Calculated properties

With r2SCAN+rVV10, we obtain for ThSb (space group Pm-3m) a shear modulus of 41.7 GPa, a Young's modulus of 108 GPa, a Poisson ratio of 0.29, a density of 10.2 g/cm³, a hydrostatic bulk modulus of 84.8 GPa and a universal anisotropy index of 0.31. Experiment gives ThSb (Pm-3m) a bulk modulus of 99 GPa (8-coordinate, high-pressure phase).

Calculations on AgAuF6 (space group R-3) with r2SCAN + spin-orbit coupling (remark: The undoped crystal's own electrons and holes change the coefficient by 10 μV/K or more up to 10¹⁸ per cm³ at 600 K and up to 10¹⁹ at 900 K, and the second set's often at heavier doping and lower temperature too. Those values hang on the gap, and on giving electrons and holes the same relaxation time. r2SCAN usually makes a gap too narrow. HSE06 gives these bands a gap of 1.39 eV) yield a undoped Seebeck coefficient with scattering by density of states (600 K) of -75 μV/K and a undoped Seebeck coefficient with scattering by density of states (900 K) of -73 μV/K.

Calculations on F on O's site in YScO2(O2) (space group Cm) (site 2a at 0.59 0 0.76, in equilibrium with the phases into which the crystal would decompose) with r2SCAN with HSE06 band edges yield a formation energy with Fermi level in mid gap of 0.63 eV.

Calculations on Au(111) in contact with Y2SiO5(−111) (X2 oxyorthosilicate structure) with r2SCAN+rVV10 (remark: this method failed a lab check: a work of adhesion's change between two substrates) yield a work of separation of 0.820 J/m², a work of adhesion (at most twice the metal's surface energy) of 0.817 J/m² and a contact angle of 109 degrees.

Calculations on TaTe3 (space group P21/m) with r2SCAN+rVV10 yield a shear modulus of 17.3 GPa, a Young's modulus of 43.6 GPa, a Poisson ratio of 0.26, a density of 8.28 g/cm³, a hydrostatic bulk modulus of 26.3 GPa and a universal anisotropy index of 1.7.

Calculations on IrMgSb (space group F-43m) with r²SCAN yield a bulk modulus of 122 GPa.

Calculations on hole transport in Ca3CrN4 (space group Pnma) with HSE06 + spin-orbit coupling yield a Seebeck coefficient at 300 K (doping 1e+18 per cm³) of 580 μV/K, a Seebeck coefficient at 300 K (doping 1e+19 per cm³) of 383 μV/K, a Seebeck coefficient at 300 K (doping 1e+20 per cm³) of 194 μV/K and a Seebeck coefficient at 300 K (doping 1e+21 per cm³) of 56 μV/K.

Calculations on gugiaite (BeCa2O7Si2) with r²SCAN yield a lattice thermal conductivity in r2SCAN at 300 K in the best direction of 3.90 W/(m K).

With r2SCAN+U, we obtain for C4Ca2FeMgO12 (space group P-1) an elastic constant (C45) of 2.1 GPa, an elastic constant (C46) of -8.8 GPa and an elastic constant (C56) of 0.9 GPa.

Calculations on ISbSe (space group Pnma) with HSE yield a calculated least direct gap of 2.12 eV.

Calculations on ClSb2Te (space group R-3m) with r2SCAN+rVV10 yield a calculated band gap of 0.06 eV.

With r²SCAN, we obtain for Ag2Ba3Zn2 (space group Immm) a bulk modulus of 22 GPa.

Calculations on Ba2O2RuSe2 (space group C2/m) with r²SCAN yield a largest spin moment within a sphere of 1.11 μB.

Calculations on Ga2La5Ru3 (space group I213) with r²SCAN yield a field gradient Vzz (Ru) of -15.8 ×10²¹ V/m², a field gradient's asymmetry (Ru) of 0.80, a quadrupole coupling size (Ru) of 176 MHz, a highest NQR line (Ru) of 48.1 MHz, a field gradient Vzz (Ga) of 6.96 ×10²¹ V/m² and a field gradient's asymmetry (Ga) of 0.00.

Calculations on CCo2SiY (space group Cmcm) with r²SCAN yield a bulk modulus of 180 GPa.

Calculations on SrLa2Mg3 (space group P4/mmm) with r²SCAN yield a resistivity times mean free path along worst axis of 28.8 ×10⁻¹⁶ Ω m².

With PBEsol+DMFT at 600 K, we obtain for Ir2O6Ru (space group P42/mnm) (double counting: following, bands: pbesol, kelvin: 600) a magnetic ions' share of the states at the poorer edge of the gap by DMFT, taken as 0 if there is no gap or a wide band sets it of 0.00 % and a quasiparticle weight by DMFT of 0.84.

With r²SCAN, we obtain for Ca2Pd4AlGe3 (space group P-4m2) an interband ε2 (3 eV) of 4.6 and an interband ε2 (5 eV) of 6.3.

With HSE, we obtain for RuSn2 (space group I4/mcm) (+1.6% biaxial (100) strain at constant perpendicular cell length) (remark: without LO-TO splitting) a highest zone-center phonon frequency of 220 cm⁻¹.

With r2SCAN0, we obtain for rutile F2Mn (space group P42/mnm) a bulk modulus of 100 GPa. Measurements on it find a bulk modulus of 89 GPa (rutile, ultrasonic).

With GGA-PBEsol, we obtain for the (001) surface of MgEr2 (space group I4/mmm) (13.2 Å film) (remark: doubtful) a density of states within about 0.2 eV of the Fermi level of 5.729 states/eV per atom.

With HSE06+D3, we obtain for BaBi2K2Li2 (space group R-3m) a formation energy of -0.73 eV per atom.

Calculations on In3RhSc12 (space group P4/mmm) with r²SCAN yield a magnetisation of 0.19 T and a spin polarisation at Fermi level of 46 %.

Calculations on barium-site lanthanum (La_{Ba}) in AgBaSb (space group P63/mmc) (at the chemical potential limit most favorable to the defect) with r2SCAN+rVV10 with HSE06 band edges yield a formation energy with Fermi level at valence band top (charge +1) of 0.47 eV and a formation energy with Fermi level at valence band top (charge -1) of 1.53 eV.